rhombohedral ZrRh3Au2 intermetallic (space group No. 160) / r2SCAN / enthalpy of formation -0.30 eV/atom
triclinic BaZnP2O7 (space group No. 2) / r2SCAN+D3 / enthalpy of formation -2.66 eV/atom
cubic rubidium carbide (RbC10) (space group No. 204) / r2SCAN / enthalpy of formation 0.20 eV/atom
tetragonal cesium palladium hydride (Cs3PdH7) (space group No. 127) / r2SCAN / enthalpy of formation -0.28 eV/atom
tetragonal Y5NiIr4 intermetallic (space group No. 123) / r2SCAN / enthalpy of formation -0.76 eV/atom
monoclinic promethium samarium terbium nitride (PmSmTb2N4) (space group No. 10) / r2SCAN / enthalpy of formation -1.81 eV/atom
ilmenite-type MnNiO3 (space group No. 148) / PBEsol / enthalpy of formation -1.41 eV/atom
orthorhombic vanadium cobalt nickel silicide (V4CoNi3Si4) (space group No. 25) / PBEsol / enthalpy of formation -0.27 eV/atom
LiAlS3O6Cl4 (space group Pnma) / r2SCAN+rVV10 / enthalpy of formation -1.46 eV/atom
orthorhombic WMoRuPt intermetallic (space group No. 40) / HSE06 / enthalpy of formation -0.02 eV/atom
monoclinic Rb2TlGe2Cl7 (space group No. 12) / r2SCAN+rVV10 / enthalpy of formation -1.45 eV/atom
hexagonal niobium cobalt phosphide (Nb2Co12P7) (space group No. 174) / r2SCAN / enthalpy of formation -0.59 eV/atom